Computed values

DFT (PBEsol) predicts that ordered Mg₁.₅Zn₀.₅SiO₄ (No. 8) (under uniaxial strain of +3% in the [001] direction) has a V/N of 8.9 Å3/atom.
r2SCAN+rVV10 predicts that CsAgBe₂Cl₆ (No. 15) has an E_hull of 87 meV atom⁻¹, an E_coh of 3.55 eV atom⁻¹ and a crystal density of 2.86 g/cm³.
r2SCAN meta-GGA gives Zr2TaRu6Al3 (Cmmm) a lowest zone-center optical phonon frequency (negative if imaginary) of 110.4 cm-1.
HSE06 + SOC gives electrons in OsSbTe (P21/c) a Seebeck coefficient (1e+18 cm⁻³ doping, 900 K) of -731 μV K⁻¹, a Seebeck coefficient (1e+19 cm⁻³ doping, 900 K) of -550 μV K⁻¹, a Seebeck coefficient (1e+20 cm⁻³ doping, 900 K) of -356 μV K⁻¹ and a Seebeck coefficient (1e+21 cm⁻³ doping, 900 K) of -182 μV K⁻¹.
r2SCAN+U gives TiV₃O₉ (No. 12) (remark: the magnetic order is undecided) a net spin moment of 0.08 μ_B/atom.
r2SCAN+U predicts that Ce₂Ti₂SiO₉ (No. 12) has a crystal density of 5.28 g/cm³.
r2SCAN meta-GGA gives UAuGa (P63/mmc) a number of 4s electrons per gallium atom in filled states of 1.1, a Ga 4s-band center vs. EF (occupied states) of -6.68 eV, a number of 4p electrons per gallium atom in filled states of 2.1 and a Ga 4p-band center vs. EF (occupied states) of -2.97 eV.
r2SCAN with HSE06 band edges predicts that a nitrogen-for-tellurium substitution in PtSnTe (No. 29) (at the defect's most favorable μ limit) (remark: further charges may be stable) has a defect formation enthalpy with the Fermi energy at midgap of 5.02 eV.
SCAN gives FeRhSi₂ (No. 123) (same cell size and shape as FeCoSi₂) a theoretical electronic band gap of 0.00 eV.
HSE06 hybrid DFT gives BaDy₂NiO₅ (No. 71) a formation energy from the elements of -2.98 eV atom⁻¹.
r2SCAN+U gives ordered Cs₂K₀.₅Li₀.₅FeF₆ (No. 166) an average spin moment ms per Fe site including the moments it induces of 5 μ_B.
r2SCAN meta-GGA predicts that CaRu2Zn2C (P4/mmm) has an elastic stiffness C11 of 326 GPa, an elastic stiffness C12 of 80.0 GPa, an elastic stiffness C13 of 89.0 GPa, an elastic stiffness C33 of 171 GPa, an elastic stiffness C44 of 49.7 GPa and an elastic stiffness C66 of 86.4 GPa.